BaSrCa₃Te₅ (#8); PET-OMAD-S+D3(BJ) (machine-learned potential); unit cell volume: 649.9 Å³; number of formula units Z: 2; volume per atom: 32.50 Å³
A15 V3Au (Pm-3n); MACE-MPA-0 (machine-learned potential); unit-cell volume (8 atoms): 116.9 Å³
Li₃AsSe₃S (#8); BEEF-vdW; cell volume V (Z = 2): 375.2 Å³
MgHfO3 (C2/m); r²SCAN+D3(BJ); cell volume V: 248.4 Å³; number of formula units Z: 4
InGaSb₂ (#156); DFT-PBEsol; cell volume: 126.3 Å³; number of formula units Z: 1
C₅N₄ (#161); r²SCAN+rVV10; volume of the conventional unit cell (hexagonal axes, 54 atoms): 730.5 Å³
In3AlAs2Sb2 (P3m1); DFT (LDA); volume of the unit cell: 233.7 Å³; number of formula units Z: 1
Hf2CoCu3Al2 (P3m1); PET-OMat-S (machine-learned potential); conventional cell volume: 119.7 Å³; number of formula units Z: 1
Ta₂VC₂Si (#107); DFT (r2SCAN); cell volume (12 atoms): 158.5 Å³
ε-Ag₃Sn; PET-OMAD-S (machine-learned potential); cell volume (8 atoms): 144.8 Å³
PtSe (R-3m); optPBE-vdW; cell volume (hexagonal axes): 249.8 Å³; number of atoms in the cell: 12
Sc2VMoC4 (R-3m); DFT (r2SCAN); unit cell volume (hexagonal axes, Z = 6): 521.3 Å³
LaTl₅Te₄ (#12); MACE-MPA-0 (machine-learned potential); conventional cell volume: 791.6 Å³; number of atoms in the cell: 20; volume per atom: 39.58 Å³
Zr₆MnSn₂ (#189); PET-OMat-S (machine-learned potential); unit cell volume: 194.1 Å³; number of atoms in the cell: 9
BaAg2S2 (I41/amd); r²SCAN+rVV10; volume of the unit cell: 522.4 Å³; number of formula units Z: 4; volume per atom: 26.12 Å³
Ti4Co7Si4 (R3m); DFT (r2SCAN); cell volume (hexagonal axes, Z = 3): 543.6 Å³
Na₃N (#129); r²SCAN+rVV10; unit cell volume (Z = 8): 897.3 Å³; volume per atom: 28.04 Å³
Fe₂RhNi (#123); PET-OMat-S (machine-learned potential); unit cell volume: 100.1 Å³; number of atoms in the cell: 8
Ca₃SnSe₄ (#123); r²SCAN+rVV10; unit cell volume (Z = 1): 209.4 Å³; volume per atom: 26.17 Å³
B1-MoN; DFT-PBEsol; unit cell volume (8 atoms): 79.24 Å³
LaPt₄Pd (#216); hybrid DFT (HSE06); cell volume V (Z = 4): 434.5 Å³
Cu₃O₄ (#58); DFT (r2SCAN); cell volume (14 atoms): 158.1 Å³
NaY₂Zn₈In (#25); DFT-PBE; unit cell volume: 234.0 Å³; number of formula units Z: 1; volume per atom: 19.50 Å³
LiAg₂RuF₈ (#10); DFT (r2SCAN); unit-cell volume (Z = 1): 173.5 Å³